When the (100) facet of SnRu$_{2}$Sc$_{3}$ (P4/mmm, #123) (a half-occupied layer of Sc termination above Ru$_{2}$Sn) is calculated with r2SCAN, the average surface stress (f$_{xx}$ + f$_{yy}$)/2 (positive in tension) is 2.1 N/m. When the (100) facet of PbYb (P4/mmm, #123) (a half-occupied layer of Yb termination above Pb) is calculated with r2SCAN, the average surface stress (f$_{xx}$ + f$_{yy}$)/2 (positive in tension) is 0.0 N/m.